Computed values

Compound; Space group; System; experiment; Functional; Remark; Result
Fe5Co3PtNi; No. 99; (110) face, 3.8 Å thick film; -; r2SCAN; -; surface energy σ 2.36 J/m2
1T-NbS2; -; -; NbS2 (phase not stated): formation enthalpy -356 kJ/mol (298.15 K); r2SCAN; doubtful: it includes the strain energy of another functional's geometry; formation enthalpy -1.19 eV/atom
alpha-GeTe; No. 160; I replacing Te, at the chemical potential limit most favorable to the defect; -; r²SCAN+rVV10 with HSE06 band edges; further charges may be stable; "defect formation energy of the +1 charge state for E_F at the valence band edge 1.14 eV; defect formation energy of the 0 charge state for E_F at the valence band edge 1.86 eV"
Hf6CNO; No. 149; -; -; PBEsol; -; formation enthalpy -1.27 eV/atom
Mg2Si5N8; No. 9; temperature: 300, grain: 1; -; r2SCAN; -; "largest eigenvalue of κ_lat (r2SCAN, phonon BTE, T = 300 K) 11.64 W m⁻¹ K⁻¹; isotope-pure κ_ph at room temperature, averaged over directions (BTE, r2SCAN) 9.06 W m⁻¹ K⁻¹; four-phonon scattering fraction for heat-carrying modes at room temperature from the Boltzmann transport equation with r2SCAN 10.0 %; κ-weighted median phonon MFP (r2SCAN, BTE, 300 K) 178.6 nm; lattice thermal conductivity κ_a at room temperature from r2SCAN BTE calculations 9.62 W m⁻¹ K⁻¹; b-axis lattice thermal conductivity at room temperature from the Boltzmann transport equation with r2SCAN 6.60 W m⁻¹ K⁻¹"
ordered Sn0.6Si0.1Ge0.3; No. 44; at 1 gigapascals; -; HSE06; -; average DOS within approximately ±0.2 eV of the Fermi level 0.032 states/eV per atom
ZnBe3Se4; No. 215; (110) face, Se-terminated, with 2 Be beneath, from the bulk band edges; -; r2SCAN; -; VBM depth below vacuum 6.15 eV
B2 CoFe; -; -; density 8.23 g/cm³ (wairauite, calculated from X-ray cell), a = 2.857 Å (CsCl type); PBEsol; -; "crystallographic density D_x 8.581 g/cm3; average nearest-neighbor distance 2.434 Å; cell parameter a 2.811 Å; shortest interatomic distance involving Co 2.434 Å"